Calculated properties

r2SCAN+rVV10 gives MnNi2Bi in Pmmn, No. 59 a net spin moment of 0.00 μ_B/atom. r²SCAN gives Ca2Ni3RuAs4 in P-4m2 a net spin moment of 0.07 μ_B/atom. r2SCAN+U predicts that Zn2VWO6 in P21/c, No. 14 has a net spin moment of 0.00 μ_B/atom. LDA+SOC predicts that CeCu2Al3 in P6/mmm, No. 191 has a net spin moment of 0.06 μ_B/atom. HSE predicts that CuAu-I-type MnPd (-1.5% [110] uniaxial strain) has a net spin moment of 0.00 μ_B/atom. HSE predicts that Li5Au3Ti4O12 in C2/m, No. 12 has a net spin moment of 0.00 μ_B/atom. r²SCAN predicts that LiBa4Tl3 in R-3m, No. 166 has a net spin moment of 0.00 μ_B/atom. r²SCAN predicts that TaPt3 in Pmmn, No. 59 has a net spin moment of 0.00 μ_B/atom. r²SCAN predicts that MnNiSn (11-20) in P63/mmc, No. 194 (slab thickness = 4.3 Å) has a net spin moment of 1.52 μ_B/atom. r2SCAN+U gives Sr4Fe3MoO12 in Im-3m, No. 229 a net spin moment of 0.00 μ_B/atom. r²SCAN gives pyrite-type MgSe2 in Pa-3, No. 205 a net spin moment of 0.00 μ_B/atom. r²SCAN gives BePO2N in P21, No. 4 a net spin moment of 0.00 μ_B/atom. r²SCAN predicts that Sr3Ni4Ir2As6 in Immm, No. 71 has a net spin moment of 0.00 μ_B/atom. r²SCAN predicts that ScCoGe in Pnma, No. 62 has a net spin moment of 0.00 μ_B/atom. DFT-LDA gives Mn2IrCo2PdGa2 in P-4m2, No. 115 a net spin moment of 1.11 μ_B/atom. GGA-PBEsol predicts that ZrCr2Ge2 in I4/mmm, No. 139 (under 7.5 GPa pressure) has a net spin moment of 0.00 μ_B/atom. r²SCAN predicts that CuRhO3 in Cmmm, No. 65 has a net spin moment of 0.16 μ_B/atom. r2SCAN+U+rVV10 predicts that Tl3FeCl5 in I422, No. 97 has a net spin moment of 0.00 μ_B/atom. r²SCAN predicts that Fe5Pt6Cu in Cmmm has a net spin moment of 1.57 μ_B/atom. HSE gives NiSc2SiO6 in R-3, No. 148 a net spin moment of 0.20 μ_B/atom. r2SCAN+U predicts that perovskite-type CdVO3 has a net spin moment of 0.00 μ_B/atom. mBEEF predicts that Cr4VSe8 in P-3m1, No. 164 has a net spin moment of 1.01 μ_B/atom. r²SCAN gives BaCuOsO5 in C2/c, No. 15 a net spin moment of 0.00 μ_B/atom. r²SCAN gives CaMoFe in P21/m, No. 11 a net spin moment of 0.00 μ_B/atom.